When Th₂O₂Te₃ (space group P4mm) (wavelength: 633, thickness: 10) is calculated with GGA-PBEsol, the chroma C* is 1, the share of sunlight that a flat surface absorbs is 52 %, the transmittance of daylight through a film 10 nm thick is 55 %, the width of the hyperbolic range of photon energy is 1.33 eV and the contrast of the reflectance between polarisations at 633 nm is 8 points. When Ba₆Pd₂Si (space group P6̄2m) (wavelength: 633, thickness: 10) is calculated with GGA-PBEsol, the chroma C* is 5, the share of sunlight that a flat surface absorbs is 48 %, the transmittance of daylight through a film 10 nm thick is 32 %, the width of the hyperbolic range of photon energy is 0.00 eV, the contrast of the reflectance between polarisations at 633 nm is 7 points and the mean absorption of a small sphere in water from 400 to 700 nm is 19.5 μm² per μm³. When Li₂PtP (space group R3m) (wavelength: 633, thickness: 10) is calculated with r²SCAN, the chroma C* is 14, the share of sunlight that a flat surface absorbs is 47 %, the transmittance of daylight through a film 10 nm thick is 59 %, the width of the hyperbolic range of photon energy is 0.81 eV and the contrast of the reflectance between polarisations at 633 nm is 50 points. When SrPb (space group Pm3̄m) (wavelength: 633, thickness: 10) is calculated with r²SCAN, the chroma C* is 28, the share of sunlight that a flat surface absorbs is 27 %, the share of daylight that a film 10 nm thick passes is 57 % and the width of the hyperbolic range of photon energy is 0.00 eV.